We ran r2SCAN+rVV10 on C14H19BO4 (P2_1) and found that its number of 2p electrons per carbon atom in filled states is 2.9, its occupied C 2p band center relative to the valence band maximum is -3.79 eV, its number of 1s electrons per hydrogen atom in filled states is 0.7, its occupied H 1s band center relative to the valence band maximum is -4.39 eV, its number of 2p electrons per boron atom in filled states is 1.3 and its occupied B 2p band center relative to the valence band maximum is -3.78 eV.

We ran DD-r2SCANH with spin-orbit coupling on Li2BaP2 (I4/mmm) and found that its calculated band gap is 1.0 eV.

When Tl2Ce2US6 (C2/m) is calculated with r2SCAN+rVV10, the electron m* (∥ b) is 28 m₀ and the electron effective mass along a is 30 m₀.

When Ti4S5Te3 (Pm) is calculated with rev-vdW-DF2, the mean atomic volume is 22 Å3/atom.

We ran r2SCAN on Fe0.675V0.075P0.15C0.1 glass (remark: a learned potential made the glass) and found that its ρ is 6.88 g/cm^3.

We ran r2SCAN+U+rVV10 on CdI2-type VCl2 (P-3m1) (at 300 K) and found that its median mean free path Λ of thermal energy carriers is 36 nm, its median group velocity of heat-carrying phonons is 2.7 km s⁻¹ and its τ_median of heat-conducting phonons is 11 ps.

When SnGeCO6 (P312) is calculated with MACE-MPA-0+D3(BJ) (machine-learned potential) (remark: without LO-TO splitting), the highest phonon wavenumber at q = 0 (without LO–TO splitting) is 775 cm^-1.

We ran HSE06 with spin–orbit coupling on holes in Al10Si2O19 (Pm) (remark: The holes are so heavy that they may hop rather than move in bands, which the calculation assumes) and found that its (S²σ/τ)_max at T = 300 K is 3.0 ×10¹⁰ W/(m K² s), its (S²σ/τ)_max at T = 600 K is 4.3 ×10¹⁰ W/(m K² s) and its (S²σ/τ)_max at T = 900 K is 5.1 ×10¹⁰ W/(m K² s).

We ran HSE06 on Cs2RbMgBr5 (Immm) and found that its calculated min. direct gap is 4.91 eV and its bandgap calculated with spin–orbit coupling (SOC) is 4.88 eV.

When a Cd monovacancy in ordered CdSn0.5Si0.5P2 (I-4) (2c site at fractional coordinates (0, 0.5, 0.25), growth optimized for forming this defect) is calculated with r2SCAN with HSE06 band edges, the charge-state -1 formation energy (EF at the VB maximum) is 3.01 eV and the charge-state -2 formation energy (EF at the VB maximum) is 3.70 eV.

We ran r2SCAN+rVV10 on uranyl selenite (P2_1/m) (remark: has imaginary modes; without LO-TO splitting) and found that its highest phonon wavenumber at q = 0 (without LO–TO splitting) is 949 cm^-1.

We ran r2SCAN on KBPO4F (Cc) and found that its electron effective mass mn* (density of states) is 0.57 m₀, its NC (300 K) is 1.1e+19 per cm³, its splitting between the lowest and second-lowest conduction bands is 0.90 eV, its effective mass of holes is 33 m₀, its effective hole mass for density of states calculations is 27 m₀ and its effective density of states for holes at T = 300 K is 3.5e+21 per cm³.